Sb1 Sc1 Se3 (Pnma, orthorhombic)
functional: HSE06+D3
conventional cell volume (Z = 4): 493.6 Å³
volume per atom: 24.68 Å³

Te6 Ti2 Zr1 (P-31m, trigonal)
functional: rev-vdW-DF2
conventional cell volume (Z = 1): 251.8 Å³
volume per atom: 27.97 Å³

Ca24 O36 Ru5 V1 (P-3, trigonal)
functional: r2SCAN
conventional cell volume: 834.9 Å³
number of atoms in the cell: 66
volume per atom: 12.65 Å³

Ba1 Ca1 Cd2 Zn2 (P-3m1, trigonal)
functional: r2SCAN
conventional cell volume: 163.8 Å³
number of formula units Z: 1
volume per atom: 27.30 Å³

Cs1 Mo3 S6 (P-62m, hexagonal)
functional: r2SCAN+rVV10
conventional cell volume (Z = 1): 238.9 Å³

Au2 Ca1 Si2 Sr1 (P-3m1, trigonal)
functional: PET-OMat-S (machine-learned potential)
conventional cell volume: 141.5 Å³
number of formula units Z: 1
volume per atom: 23.58 Å³

TaCo2As3 (Cmcm)
functional: r2SCAN+rVV10
conventional cell volume (24 atoms): 346.1 Å³

Ba2 Hf1 Te6 Zr1 (P-3m1, trigonal)
functional: PBEsol
conventional cell volume: 332.5 Å³
number of formula units Z: 1

rocksalt indium monotelluride
functional: PBEsol
conventional cell volume (8 atoms): 233.7 Å³

Mo1 S4 W1 (Pmmn, orthorhombic)
functional: PBE+D3(BJ)
conventional cell volume: 208.1 Å³
number of formula units Z: 2

O8 P2 Sb1 V1 (P2_1/m, monoclinic)
functional: r2SCAN+U
conventional cell volume: 311.8 Å³
number of formula units Z: 2

LuSc5Hf2N8 (Immm)
functional: PBEsol
conventional cell volume: 365.3 Å³
number of atoms in the cell: 32

mercury selenide (C2, monoclinic)
functional: r2SCAN+D3(BJ)
conventional cell volume (Z = 6): 316.7 Å³

Ba2CaAsO6 (Fm-3m)
functional: r2SCAN
conventional cell volume (Z = 4): 561.2 Å³

NaCrSi2O6 (C2/c)
functional: AM05
conventional cell volume (40 atoms): 424.0 Å³

Cu1 In3 Sb2 Se2 (P-4m2, tetragonal)
functional: r2SCAN
conventional cell volume: 237.3 Å³
number of atoms in the cell: 8

Be1 K1 Sb1 (P4/nmm, tetragonal)
functional: HSE06
conventional cell volume (6 atoms): 154.3 Å³
volume per atom: 25.71 Å³

BSeF (P3m1)
functional: PET-MAD-S 1.6+D3(BJ) (machine-learned potential)
conventional cell volume: 47.37 Å³
number of formula units Z: 1
volume per atom: 15.79 Å³

K2NaCuF6 elpasolite
functional: SevenNet-0 (machine-learned potential)
conventional cell volume: 587.8 Å³
number of atoms in the cell: 40

K2VSbSe2S3 (P21/m)
functional: r2SCAN+rVV10
conventional cell volume (Z = 6): 1546 Å³

Be4 Co1 Ni3 (Im-3m, cubic)
functional: PBE
conventional cell volume (16 atoms): 141.0 Å³

Li1 Os1 Pb1 V1 (F-43m, cubic)
functional: PET-MAD-S 1.6 (machine-learned potential)
conventional cell volume (Z = 4): 249.4 Å³

Hf1 Lu1 N2 (I4_1/amd, tetragonal)
functional: r2SCAN
conventional cell volume (Z = 4): 196.2 Å³

MnGeP2 (I-42d)
functional: r2SCAN
conventional cell volume (Z = 4): 330.2 Å³